Simulation summary

At the r2SCAN+rVV10 level, C10H12Br2CuN4O2 [P-1, triclinic] shows a hole mass 9° off the a-axis of 1.9 m_0 and a hole mass 9° off the (010) normal of 4.0 m_0. According to r2SCAN+rVV10, C10H6CaN4O4 [I41/amd, tetragonal] has a m_h (∥ ab) of 5.3 m_0. At the r2SCAN+rVV10 level, C5H6O3 [P21/c, monoclinic] shows a m* of holes at 8° from the c-axis of 4.0 m_0 and a m_h* (∥ b) of 9.4 m_0. According to DFT (r2SCAN), SrCa2(TeO3)3 [P21, monoclinic] has a hole effective mass at 19° from the normal to the bc plane of 3.0 m_0, a m_h* (∥ b) of 5.7 m_0 and a m* of holes at 19° from the c-axis of 9.1 m_0. At the DFT (r2SCAN) level, Ca3SnSi2O9 [P21/c, monoclinic] shows a hole effective mass at 24° from the normal to the bc plane of 7.4 m_0, a m_h* (∥ b) of 12 m_0 and a hole effective mass at 11° from [10−1] of 32 m_0. According to DFT (r2SCAN), CsBaPaO4 [I4mm, tetragonal] has a m_h (∥ ab) of 6.2 m_0 and a m_h* (∥ c) of 1.3 m_0. At the r2SCAN+rVV10 level, C14H28CdN2O12S2 [P-1] shows a m_h* along [1−10] of 1.4 m_0. According to DFT (r2SCAN), K3NaCu2F9 [P-3m1] has a m_h (∥ ab) of 15 m_0 and a m_h* (∥ c) of 45 m_0.